Crystal	Symmetry	Method	Result
KRhHfS3	No. 11	DFT-r2SCAN	DOS at the Fermi level (SOC included) 0.29 per eV per atom; SOC-corrected cohesive energy 4.86 eV/atom
HfRhPtAl	I-4m2	DFT-r2SCAN	DOS at the Fermi level (SOC included) 0.15 per eV per atom; SOC-corrected cohesive energy 6.08 eV/atom
SnTaSe2	No. 5	DFT-r2SCAN	DOS at the Fermi level (SOC included) 0.35 per eV per atom
CrB-type HfAl	-	DFT-r2SCAN	DOS at the Fermi level (SOC included) 0.52 per eV per atom; SOC-corrected cohesive energy 5.26 eV/atom